First-principles data

According to DFT (r2SCAN), a (11-20)-oriented HfLa3LiO9Ti surface (P3c1) has a surface energy of 1.00 J/m2.
At the HSE06+D3 level, AsBiSe2Te (R3m) shows a net magnetic moment of 0.00 μB/atom.